Computed values

r2SCAN predicts that SrNb₄O₁₁ in P6₃22, #182 has a static dielectric constant κ of 173.

r2SCAN+U and HSE06 gives Ca₂NiIrO₆ in P2₁/c, #14 a static dielectric constant κ of 17.